First-principles data

crystal	space group	case	method	remark	calculated E_g [eV]
Zr3As2Se4	Immm	-	r2SCAN+D4	-	0.00
TaRuOsAl	F-43m, #216	-	r2SCAN	-	0.00
LiYbSn	P-6m2	on the lattice of LiYbPb	SCAN	4f levels left out	0.00
Na2CdPd2O6	C2/m, #12	-	HSE06	-	2.64
Co2MnFe3(PO4)6	R3, #146	-	HSE06	-	1.64
Mo2TiTe6	R-3, #148	-	HSE12s	-	0.00
Th2S3	Pnma, #62	-	HSE06	-	0.00
In4S3Se3	Pm, #6	isolated sheet, 1 layer	r2SCAN+D3(BJ)-ATM+SOC	-	0.79
HfZrTiS6	R3, #146	-	HISS	-	1.72
TaCo2	Cmmm, #65	-	AM05	-	0.00
AlV(P2O7)2	P-1, #2	-	HSE06	-	2.63
MgHf2In3	Cmmm, #65	-	HSE06	-	0.00